First-principles data

We ran r2SCAN on tetragonal TaNi4P2 (tantalum nickel phosphide) (P42/mnm, No. 136) and found that its ε′(633 nm) is 1.3 and its ε2 at 633 nm is 16. We ran r2SCAN on Hf3In5 (Cmmm) and found that its ε′(633 nm) is 3.8 and its ε2 at 633 nm is 23. When cubic WAl12 intermetallic (Im-3, No. 204) is calculated with r2SCAN, the ε′(633 nm) is -11 and the ε2 at 633 nm is 47. When cubic Y4AsS3 (Pm-3m, No. 221) is calculated with r2SCAN, the ε′(633 nm) is -3.3 and the ε2 at 633 nm is 1.5.